First-principles data

At the r2SCAN level, tetragonal Y2VO4(AsO4) (I-4m2) (remark: signs depend on the cell's orientation) shows an electrons' part of the Pockels coefficient (r13) of -0.35 pm/V and an electrons' part of the Pockels coefficient (r51) of -0.30 pm/V.
According to r2SCAN, trigonal Ge3SiO8 (P3_221) (remark: signs depend on the cell's orientation) has an electrons' part of the Pockels coefficient (r11) of 0.66 pm/V and an electrons' part of the Pockels coefficient (r41) of 0.00 pm/V.
At the r2SCAN and r2SCAN+rVV10 level, tetragonal AgGaGeSe4 (I-4) (remark: signs depend on the cell's orientation) shows an electrons' part of the Pockels coefficient (r41) of 3.64 pm/V, an electrons' part of the Pockels coefficient (r63) of 3.70 pm/V, an electrons' part of the Pockels coefficient (r51) of -0.50 pm/V and an electrons' part of the Pockels coefficient (r13) of -0.50 pm/V.
According to r2SCAN and r2SCAN+rVV10, orthorhombic WO2Cl2 (Pmc2_1) (remark: signs depend on the cell's orientation) has an electrons' part of the Pockels coefficient (r33) of 3.87 pm/V, an electrons' part of the Pockels coefficient (r13) of 0.56 pm/V, an electrons' part of the Pockels coefficient (r51) of 0.47 pm/V, an electrons' part of the Pockels coefficient (r42) of 0.22 pm/V and an electrons' part of the Pockels coefficient (r23) of 0.23 pm/V.
According to r2SCAN, orthorhombic CaAg2SiS4 (I222) (remark: signs depend on the cell's orientation) has an electrons' part of the Pockels coefficient (r63) of 0.28 pm/V, an electrons' part of the Pockels coefficient (r41) of 0.29 pm/V and an electrons' part of the Pockels coefficient (r52) of 0.24 pm/V.
According to r2SCAN, triclinic Sc4Ti3O12 (P1) (remark: signs depend on the cell's orientation) has an electrons' part of the Pockels coefficient (r11) of -0.91 pm/V, an electrons' part of the Pockels coefficient (r31) of -0.29 pm/V, an electrons' part of the Pockels coefficient (r21) of -0.35 pm/V, an electrons' part of the Pockels coefficient (r62) of -0.34 pm/V, an electrons' part of the Pockels coefficient (r12) of 0.24 pm/V and an electrons' part of the Pockels coefficient (r33) of 0.07 pm/V.
According to r2SCAN, BiNb3(PO4)6 (R3) (remark: signs depend on the cell's orientation) has an electrons' part of the Pockels coefficient (r33) of 0.75 pm/V, an electrons' part of the Pockels coefficient (r11) of -0.43 pm/V, an electrons' part of the Pockels coefficient (r13) of -0.28 pm/V, an electrons' part of the Pockels coefficient (r22) of -0.41 pm/V, an electrons' part of the Pockels coefficient (r41) of 0.00 pm/V and an electrons' part of the Pockels coefficient (r51) of -0.29 pm/V.
At the r2SCAN level, tetragonal La3Si6N11 (P4bm) (remark: signs depend on the cell's orientation) shows an electrons' part of the Pockels coefficient (r33) of 0.27 pm/V, an electrons' part of the Pockels coefficient (r13) of -0.57 pm/V and an electrons' part of the Pockels coefficient (r51) of -0.61 pm/V.
According to r2SCAN and r2SCAN+rVV10, orthorhombic HgBeTe2 (Pna2_1) (remark: signs depend on the cell's orientation) has an electrons' part of the Pockels coefficient (r33) of 5.41 pm/V, an electrons' part of the Pockels coefficient (r23) of -2.30 pm/V, an electrons' part of the Pockels coefficient (r51) of -1.81 pm/V, an electrons' part of the Pockels coefficient (r42) of -2.32 pm/V and an electrons' part of the Pockels coefficient (r13) of -1.97 pm/V.
At the r2SCAN and r2SCAN+rVV10 level, monoclinic Mg2HgSe3 (Cc) (remark: signs depend on the cell's orientation) shows an electrons' part of the Pockels coefficient (r33) of 3.68 pm/V, an electrons' part of the Pockels coefficient (r21) of 2.44 pm/V, an electrons' part of the Pockels coefficient (r62) of 2.43 pm/V, an electrons' part of the Pockels coefficient (r23) of -1.75 pm/V, an electrons' part of the Pockels coefficient (r11) of -2.34 pm/V and an electrons' part of the Pockels coefficient (r51) of -1.56 pm/V.
According to r2SCAN, orthorhombic BaAg2SiS4 (I222) (remark: signs depend on the cell's orientation) has an electrons' part of the Pockels coefficient (r52) of 0.79 pm/V, an electrons' part of the Pockels coefficient (r41) of 0.81 pm/V and an electrons' part of the Pockels coefficient (r63) of 0.71 pm/V.
At the r2SCAN and r2SCAN+rVV10 level, C3H5NO2SZn (P212121) (remark: signs depend on the cell's orientation) shows an electrons' part of the Pockels coefficient (r41) of -0.19 pm/V, an electrons' part of the Pockels coefficient (r52) of -0.19 pm/V and an electrons' part of the Pockels coefficient (r63) of -0.20 pm/V.
At the r2SCAN and r2SCAN+rVV10 level, rhombohedral LaY2ScSe6 (R3) (remark: signs depend on the cell's orientation) shows an electrons' part of the Pockels coefficient (r13) of 0.34 pm/V, an electrons' part of the Pockels coefficient (r22) of 0.41 pm/V, an electrons' part of the Pockels coefficient (r11) of -0.39 pm/V, an electrons' part of the Pockels coefficient (r33) of 0.28 pm/V, an electrons' part of the Pockels coefficient (r51) of 0.34 pm/V and an electrons' part of the Pockels coefficient (r41) of 0.00 pm/V.
According to r2SCAN, rhombohedral ZnGaAsS (R3m) (remark: signs depend on the cell's orientation) has an electrons' part of the Pockels coefficient (r33) of 2.92 pm/V, an electrons' part of the Pockels coefficient (r22) of -1.61 pm/V, an electrons' part of the Pockels coefficient (r51) of -0.93 pm/V and an electrons' part of the Pockels coefficient (r13) of -0.85 pm/V.
According to r2SCAN, monoclinic AlPO4 (P2_1) (remark: signs depend on the cell's orientation) has an electrons' part of the Pockels coefficient (r61) of -0.20 pm/V, an electrons' part of the Pockels coefficient (r12) of -0.20 pm/V, an electrons' part of the Pockels coefficient (r52) of 0.08 pm/V and an electrons' part of the Pockels coefficient (r63) of 0.08 pm/V.
At the r2SCAN level, orthorhombic Li3GaSiO5 (Pna2_1) (remark: signs depend on the cell's orientation) shows an electrons' part of the Pockels coefficient (r33) of 0.30 pm/V, an electrons' part of the Pockels coefficient (r42) of -0.08 pm/V, an electrons' part of the Pockels coefficient (r23) of -0.08 pm/V, an electrons' part of the Pockels coefficient (r51) of 0.07 pm/V and an electrons' part of the Pockels coefficient (r13) of 0.08 pm/V.